Computed values

| formula | space group | system | method | remark | highest zone-center phonon [cm-1] |
|---|---|---|---|---|---|
| ClEuF | P4/nmm, no. 129 | - | PBEsol | without LO-TO splitting | 308 |
| ordered Cs₀.₅Rb₀.₅Te | Pmc2₁, no. 26 | +2% (001) biaxial strain | PET-OMat-S+D3(BJ) (machine-learned potential) | without LO-TO splitting | 156 |
| ordered Cd₀.₂₅Hg₀.₅Zn₀.₂₅S | Cm, no. 8 | uniaxial [100] strain of -1.5% | PBEsol | without LO-TO splitting | 316 |
| CsF₆GeLi | P312, no. 149 | - | PBEsol | without LO-TO splitting | 583 |